DFT results

Crystal; Symmetry; Method; Result
MoPb₁₂KS₁₄; R-3, no. 148; r2SCAN+rVV10; volume of the unit cell (hexagonal axes, 84 atoms) 2171 Å³
LaSiAl; P6₃/mmc, no. 194; optPBE-vdW; volume of the unit cell (Z = 2) 139.5 Å³
Sc₃Si₂Cl; P-3m1, no. 164; PET-OMAD-S (machine-learned potential); "volume of the unit cell (6 atoms) 118.0 Å³; volume per atom 19.67 Å³"
HgGd₂Si₃; P6/mmm, no. 191; PBE+U; volume of the unit cell (Z = 2) 253.3 Å³